First-principles data

Cs1 Mo1 O6 P1 [No. 70] was studied in r2SCAN, where its hull distance equals 0.0 meV per atom, its atomisation energy per atom equals 5.30 eV atom⁻¹ and its mass density equals 4.16 g cm⁻³.
Within r2SCAN, Ag2 La1 O4 [No. 88] is found to have a hull distance of 0.0 meV per atom, an atomisation energy per atom of 4.49 eV atom⁻¹ and a mass density of 7.20 g cm⁻³.
AlOsO4 [I41md] was studied in r2SCAN, where its hull distance equals 0.0 meV per atom, its atomisation energy per atom equals 5.86 eV atom⁻¹, its mass density equals 7.87 g cm⁻³ and its ΔEf with SOC equals -2.020 eV atom⁻¹.
Within r2SCAN+rVV10, Np3 Rb3 S8 V1 [No. 166] is found to have a hull distance of 47 meV per atom, an atomisation energy per atom of 4.86 eV atom⁻¹, a mass density of 5.03 g cm⁻³ and a ΔEf with SOC of -1.724 eV atom⁻¹.
Ca2 Rb2 S6 U1 [No. 12] was studied in r2SCAN+rVV10, where its hull distance equals 45 meV per atom, its atomisation energy per atom equals 4.61 eV atom⁻¹, its mass density equals 3.53 g cm⁻³ and its ΔEf with SOC equals -1.849 eV atom⁻¹.
Within r2SCAN+rVV10, C17H15BrO2 [No. 4] is found to have a hull distance of 203 meV per atom, an atomisation energy per atom of 5.05 eV atom⁻¹ and a mass density of 1.65 g cm⁻³.
La3ScO6 [R-3] was studied in r2SCAN, where its hull distance equals 44 meV per atom, its atomisation energy per atom equals 7.00 eV atom⁻¹ and its mass density equals 5.61 g cm⁻³.
Br6 K2 Mn1 V1 [No. 14] was studied in r2SCAN+U+rVV10, where its hull distance equals 32 meV per atom and its mass density equals 3.93 g cm⁻³.
Within r2SCAN+U, Eu2NiMnO6 double perovskite is found to have a hull distance of 0.0 meV per atom and a mass density of 7.66 g cm⁻³.
Cu2GaCl6 [P-1] was studied in r2SCAN+rVV10, where its hull distance equals 20 meV per atom, its atomisation energy per atom equals 3.15 eV atom⁻¹ and its mass density equals 3.13 g cm⁻³.
Gd3BiO4I4 [Amm2] was studied in r2SCAN+rVV10, where its hull distance equals 5 meV per atom, its atomisation energy per atom equals 5.24 eV atom⁻¹, its mass density equals 7.17 g cm⁻³ and its ΔEf with SOC equals -2.473 eV atom⁻¹.
Hg1 Pu1 Se4 Tl2 [No. 10] was studied in r2SCAN+rVV10, where its hull distance equals 59 meV per atom, its atomisation energy per atom equals 3.30 eV atom⁻¹, its mass density equals 8.69 g cm⁻³ and its ΔEf with SOC equals -0.762 eV atom⁻¹.
C22H20CoN6O10 [No. 2] was studied in r2SCAN+rVV10, where its hull distance equals 177 meV per atom, its atomisation energy per atom equals 5.13 eV atom⁻¹ and its mass density equals 1.79 g cm⁻³.
Within r2SCAN+U+rVV10, Ra2MnCl6 [P21/c] is found to have a hull distance of 2 meV per atom, a mass density of 4.56 g cm⁻³ and a ΔEf with SOC of -2.471 eV atom⁻¹.
O21 S6 Sb2 [No. 2] was studied in r2SCAN+rVV10, where its hull distance equals 0.0 meV per atom, its atomisation energy per atom equals 4.23 eV atom⁻¹, its mass density equals 3.35 g cm⁻³ and its ΔEf with SOC equals -1.331 eV atom⁻¹.
Within r2SCAN+rVV10, Br4 Hf1 I2 In2 [No. 12] is found to have a hull distance of 13 meV per atom, an atomisation energy per atom of 3.40 eV atom⁻¹, a mass density of 5.33 g cm⁻³ and a ΔEf with SOC of -1.080 eV atom⁻¹.